crystal & space group & theory & result & measured \\
\hline
ZrCu & Cm & DFT (r2SCAN) & distance to the convex hull 21 meV atom⁻¹; cohesive energy E$_{c}$ 4.93 eV per atom; Fermi-level density of states 0.88 per eV per atom; unrenormalized Sommerfeld coefficient γ$_{0}$ 4.14 mJ/(mol K²); density 7.40 g/cc & ZrCu (amorphous, metallic glass): density 7.33 g/cm³ \\
La2PdZn3 & Pmm2 & DFT (r2SCAN) & distance to the convex hull 20 meV atom⁻¹; cohesive energy E$_{c}$ 3.27 eV per atom; Fermi-level density of states 0.70 per eV per atom; unrenormalized Sommerfeld coefficient γ$_{0}$ 9.90 mJ/(mol K²); density 7.07 g/cc & - \\
monoclinic Sr$_{3}$InSn$_{3}$ & C2/m & DFT (r2SCAN) & distance to the convex hull 30 meV atom⁻¹; cohesive energy E$_{c}$ 3.20 eV per atom; Fermi-level density of states 0.29 per eV per atom; unrenormalized Sommerfeld coefficient γ$_{0}$ 4.69 mJ/(mol K²); density 5.27 g/cc; E$_{form}$ (SOC) -0.698 eV per atom & - \\
trigonal NiAgAs$_{2}$ & P$\bar{3}$m1 & DFT (r2SCAN) & distance to the convex hull 112 meV atom⁻¹; cohesive energy E$_{c}$ 3.41 eV per atom; Fermi-level density of states 0.33 per eV per atom; unrenormalized Sommerfeld coefficient γ$_{0}$ 3.08 mJ/(mol K²); density 7.67 g/cc & - \\
NiRu2Ga3 & Cmmm & DFT (r2SCAN) & distance to the convex hull 0.0 meV atom⁻¹; cohesive energy E$_{c}$ 4.70 eV per atom; Fermi-level density of states 0.22 per eV per atom; unrenormalized Sommerfeld coefficient γ$_{0}$ 3.12 mJ/(mol K²); density 9.98 g/cc & - \\
monoclinic Mn$_{4}$RhS$_{8}$ & C2/m & DFT (r2SCAN) & distance to the convex hull 44 meV atom⁻¹; cohesive energy E$_{c}$ 4.03 eV per atom; Fermi-level density of states 0.10 per eV per atom; unrenormalized Sommerfeld coefficient γ$_{0}$ 3.1 mJ/(mol K²); density 4.22 g/cc & - \\
tetragonal TaVRh$_{2}$ & P4/mmm & DFT (r2SCAN) & distance to the convex hull 58 meV atom⁻¹; cohesive energy E$_{c}$ 6.35 eV per atom; Fermi-level density of states 0.53 per eV per atom; unrenormalized Sommerfeld coefficient γ$_{0}$ 5.04 mJ/(mol K²); density 12.46 g/cc; E$_{form}$ (SOC) -0.468 eV per atom & - \\
monoclinic Li$_{4}$CrU$_{3}$S$_{8}$ & C2/m & DFT (r2SCAN) & distance to the convex hull 50 meV atom⁻¹; cohesive energy E$_{c}$ 4.72 eV per atom; Fermi-level density of states 0.19 per eV per atom; unrenormalized Sommerfeld coefficient γ$_{0}$ 7.2 mJ/(mol K²); density 5.37 g/cc; E$_{form}$ (SOC) -1.602 eV per atom & - \\
tetragonal La$_{5}$Ni$_{2}$In & I4/mcm & DFT (r2SCAN) & distance to the convex hull 38 meV atom⁻¹; cohesive energy E$_{c}$ 4.24 eV per atom; Fermi-level density of states 0.86 per eV per atom; unrenormalized Sommerfeld coefficient γ$_{0}$ 16.16 mJ/(mol K²); density 6.76 g/cc & - \\
tetragonal MnPd$_{6}$Ge & P4/mmm & DFT (r2SCAN) & distance to the convex hull 56 meV atom⁻¹; cohesive energy E$_{c}$ 4.31 eV per atom; Fermi-level density of states 0.66 per eV per atom; unrenormalized Sommerfeld coefficient γ$_{0}$ 12.40 mJ/(mol K²); density 10.73 g/cc & - \\
tetragonal CeRhAsN & P4/nmm & DFT (r2SCAN) & distance to the convex hull 0.0 meV atom⁻¹; cohesive energy E$_{c}$ 5.54 eV per atom; Fermi-level density of states 0.62 per eV per atom; unrenormalized Sommerfeld coefficient γ$_{0}$ 5.88 mJ/(mol K²); density 8.02 g/cc & - \\
orthorhombic FrCoS$_{2}$ & Immm & r2SCAN+rVV10 & distance to the convex hull 3 meV atom⁻¹; Fermi-level density of states 0.27 per eV per atom; unrenormalized Sommerfeld coefficient γ$_{0}$ 2.52 mJ/(mol K²); density 5.02 g/cc; E$_{form}$ (SOC) -0.835 eV per atom & - \\